Calculated properties

According to DFT-r2SCAN, tetragonal BaPt2SnSb (barium platinum tin antimonide) in #129 has an average Bader charge of Ba of 1.30 e, an average Bader charge of Pt of -1.08 e, an average Bader charge of Sn of 0.51 e and an average Bader charge of Sb of 0.33 e.
According to r2SCAN+rVV10, Rb2AgSbCl6 in P21/c has an average Bader charge of Rb of 0.88 e, an average Bader charge of Ag of 0.65 e, an average Bader charge of Sb of 1.66 e and an average Bader charge of Cl of -0.68 e.
At the r2SCAN+rVV10 level, monoclinic La12Co5Ni intermetallic in #12 shows an average Bader charge of La of 0.75 e, an average Bader charge of Co of -1.51 e and an average Bader charge of Ni of -1.50 e.
At the DFT-r2SCAN level, orthorhombic Rh5Pt3 intermetallic in #65 shows an average Bader charge of Rh of 0.14 e and an average Bader charge of Pt of -0.23 e.
At the r2SCAN+rVV10 level, monoclinic C12H6N4 in #14 shows an average Bader charge of C of 0.36 e, an average Bader charge of H of 0.12 e and an average Bader charge of N of -1.26 e.
At the r2SCAN+rVV10 level, tetragonal Te3Se in #123 shows an average Bader charge of Te of 0.10 e and an average Bader charge of Se of -0.31 e.
At the DFT-r2SCAN level, Ba2AgIn3Ge4 in P-4m2 shows an average Bader charge of Ba of 1.29 e, an average Bader charge of Ag of -0.27 e, an average Bader charge of In of 0.17 e and an average Bader charge of Ge of -0.70 e.
According to r2SCAN+rVV10, orthorhombic TeSe2 in #65 has an average Bader charge of Te of 0.47 e and an average Bader charge of Se of -0.24 e.
According to r2SCAN+U+rVV10, monoclinic Tl2MnCl4 (thallium manganese chloride) in #11 has an average Bader charge of Tl of 0.77 e, an average Bader charge of Mn of 1.37 e and an average Bader charge of Cl of -0.73 e.
At the r2SCAN+rVV10 level, orthorhombic C6HN2OS4 in #43 shows an average Bader charge of C of 0.29 e, an average Bader charge of H of 0.07 e, an average Bader charge of O of -1.18 e, an average Bader charge of N of -1.34 e and an average Bader charge of S of 0.52 e.
At the r2SCAN+rVV10 level, monoclinic Ca3In2As4 (calcium indium arsenide) in #15 shows an average Bader charge of Ca of 1.45 e, an average Bader charge of In of 0.72 e and an average Bader charge of As of -1.45 e.
According to DFT-r2SCAN, orthorhombic MgTiIn intermetallic in #59 has an average Bader charge of Mg of 1.17 e, an average Bader charge of Ti of 0.56 e and an average Bader charge of In of -1.74 e.
According to DFT-r2SCAN, monoclinic Pd8GeAs2 in #12 has an average Bader charge of Pd of -0.11 e, an average Bader charge of Ge of 0.51 e and an average Bader charge of As of 0.17 e.
According to DFT-r2SCAN, La2Ni3AuSn4 in P-4m2 has an average Bader charge of La of 1.54 e, an average Bader charge of Ni of -0.57 e, an average Bader charge of Au of -1.04 e and an average Bader charge of Sn of -0.08 e.
At the r2SCAN+rVV10 level, cubic BaMn4Sb12 (barium manganese antimonide) in #204 shows an average Bader charge of Ba of 1.24 e, an average Bader charge of Mn of 0.56 e and an average Bader charge of Sb of -0.29 e.
According to DFT-r2SCAN, Zr2PdZn in P4/mmm has an average Bader charge of Zr of 1.29 e, an average Bader charge of Pd of -1.63 e and an average Bader charge of Zn of -0.94 e.